Calculated properties

Task: estimate the r2SCAN result for Sr4CoN3 (space group Cmmm).
Answer: net moment 0.00 μB per formula unit

Task: estimate the r2SCAN result for ScV2O4 (space group Fd-3m, cubic) (remark: the magnetic order is undecided).
Answer: net moment per formula unit 0.00 μB

Task: estimate the r2SCAN result for CoVRhSe4 (space group Cm, monoclinic) (remark: another spin order may be lower).
Answer: magnetic moment 3.00 μB per formula unit

Task: estimate the r2SCAN result for Na3Sc2TiS6 (space group C2/m, monoclinic).
Answer: total spin moment 0.00 μB per formula unit

Q: What does r2SCAN+U give for MnV2O5 (space group Cmcm)?
A: The total spin moment is 0.00 μB per formula unit.

Q: What does r2SCAN+U give for Cs2LiTi3F12 (space group R-3m, rhombohedral)?
A: The net magnetic moment is 3.00 μB/formula unit.

Task: estimate the r2SCAN result for In12OsV3O28 (space group Imm2).
Answer: total spin moment per formula unit 0.00 μB

Task: estimate the r2SCAN result for AgReO4 (space group Imma).
Answer: net moment 0.00 μB/formula unit

Q: What does r2SCAN give for SrCuTe2 (space group P2_1/c, monoclinic)?
A: The net magnetic moment is 0.00 μB per formula unit.

Q: What does r2SCAN+U give for CrTi2F9 (space group C2)?
A: The magnetic moment is 1.00 μB/formula unit.

Task: estimate the r2SCANh result for kyawthuite (BiSbO4).
Answer: net moment 0.00 μB per formula unit

Q: What does PBE give for MgCl2 (space group Fm-3m, cubic)?
A: The total spin moment is 0.00 μB/formula unit.

Task: estimate the r2SCAN result for Zn4CoGaO7 (space group P6_3/mmc, hexagonal) (remark: another spin order may be lower).
Answer: net magnetic moment per formula unit 4.00 μB

Q: What does rev-vdW-DF2 give for Ca2LaBiTe2 (space group P-3m1, trigonal)?
A: The net magnetic moment is 0.00 μB/formula unit.

Q: What does r2SCAN+U give for Ni2FeSnO6 (space group R3)?
A: The net magnetic moment is 2.0 μB/formula unit.

Q: What does r2SCAN+rVV10 give for Mg2Al2Te5 (space group P-3m1, trigonal)?
A: The net moment is 0.00 μB per formula unit.